First-principles data

| Formula | Space group | System | Functional | Computed bandgap [eV] | observed |
|---|---|---|---|---|---|
| SnCGeSi5 | #25 | strained +4.5% in shear between [001] and [010] | HSE06 | 0.00 | - |
| YScO4 | #8 | - | DD-r²SCANH | 6.21 | - |
| Bi2O2S (bismuth oxysulfide) | #164 | - | GW (G0W0@r²SCAN) | 2.39 | - |
| Ga4SnSe7 | #7 | - | r²SCAN+rVV10 | 2.14 | band gap 2.55 eV (monoclinic, single crystal) |
| Ni2Zn14Si17P31 | #3 | - | HSE06 | 0.50 | - |
| LiGaBr4 | P21/c | - | DD-r²SCANH with spin-orbit coupling | 6.01 | - |
| BaV3O8 | #11 | - | BEEF-vdW | 0.41 | - |
| cubic cadmium indium sulfide | - | structure relaxed at the r²SCAN level | mTASK | 3.08 | band gap 2.3 eV (spinel) |